Computed values

r2SCAN+rVV10 predicts that Pb2Ge10Te11I2 in Cm has a magnetic moment of 0.00 μB/formula unit.